{"compound": "Hf1 O3 Ra1", "space_group": "Pm-3m", "method": "r2SCAN", "unit cell volume (Z = 1) [Å³]": 75.04}
{"compound": "Nb4WSi5", "space_group": "R-3m", "method": "PET-MAD-S 1.6 (machine-learned potential)", "unit cell volume (hexagonal axes, 30 atoms) [Å³]": 497.6}